Simulation summary

r²SCAN+SOC gives Nb8Ga in I4/mmm, no. 139 a density of states within about 0.2 eV of the Fermi level of 0.993 states/eV per atom.
r²SCAN gives a (100)-oriented PuOCl surface in P4/nmm, no. 129 (t_film = 9.8 Å) (remark: doubtful) a density of states within about 0.2 eV of the Fermi level of 0.938 states/eV per atom and a spin polarisation near the Fermi level of 100 %.
DFT-LDA gives GeSi3C3Sn in Pm, no. 6 a density of states within about 0.2 eV of the Fermi level of 0.086 states/eV per atom.
GGA-PBEsol predicts that NbTiN2 in Pmc21 (on the lattice of NbMoN2) has a density of states within about 0.2 eV of the Fermi level of 0.616 states/eV per atom.
HISS predicts that ordered Si0.5Sn0.5 in P3m1, no. 156 ((10-10) plane strained biaxially by +2.4%) has a density of states within about 0.2 eV of the Fermi level of 0.085 states/eV per atom.
r²SCAN+SOC gives Ti3MoIr2 in Cmmm, no. 65 ((001) plane strained biaxially by +0.5%) a density of states within about 0.2 eV of the Fermi level of 0.354 states/eV per atom, an energy relative to the unstrained cell of 0.832 meV/atom and a mean in-plane stress, positive in tension of 1.893 GPa.
DFT-LDA gives A15 Nb3In ((110) plane strained biaxially by -1%) a density of states within about 0.2 eV of the Fermi level of 1.437 states/eV per atom and a mean in-plane stress, positive in tension of -0.872 GPa.
MS2 gives RhNiCu6 in P4/mmm, no. 123 a density of states within about 0.2 eV of the Fermi level of 0.739 states/eV per atom.